Calculated properties

Compound  Symmetry  Method  Result
CaLa6Mg  C2/m  r2SCAN  elastic constant C11 41.1 GPa; elastic constant C12 14.6 GPa; elastic constant C13 9.4 GPa; elastic constant C22 30.1 GPa; elastic constant C23 16.0 GPa; elastic constant C33 36.9 GPa
Na5Nd4Ge4O16F  I-4  r2SCAN  elastic constant C11 139 GPa; elastic constant C12 73.7 GPa; elastic constant C13 62.4 GPa; elastic constant C33 155 GPa; elastic constant C44 43.0 GPa; elastic constant C66 35.6 GPa
CoNi3P2  Ibam  r2SCAN  elastic constant C11 280 GPa; elastic constant C12 153 GPa; elastic constant C13 148 GPa; elastic constant C22 394 GPa; elastic constant C23 150 GPa; elastic constant C33 280 GPa
Co8Ni3  C2/m  r2SCAN  elastic constant C46 -2.4 GPa
Sc2NiGeSi  C2/m  r2SCAN  elastic constant C46 9.3 GPa
CaMgRh  Pnma  r2SCAN  elastic constant C11 98.2 GPa; elastic constant C12 45.6 GPa; elastic constant C13 39.0 GPa; elastic constant C22 88.7 GPa; elastic constant C23 54.8 GPa; elastic constant C33 97.4 GPa
AgTaP2O6(P2O7)  P2_12_12_1  r2SCAN  elastic constant C11 81.0 GPa; elastic constant C12 17.9 GPa; elastic constant C13 25.1 GPa; elastic constant C22 130 GPa; elastic constant C23 5.6 GPa; elastic constant C33 42.5 GPa
C8H20Br2N2  P2_1/c  r2SCAN+rVV10  elastic constant C44 8.8 GPa; elastic constant C55 11.6 GPa; elastic constant C66 7.7 GPa; elastic constant C15 3.3 GPa; elastic constant C25 0.5 GPa; elastic constant C35 1.4 GPa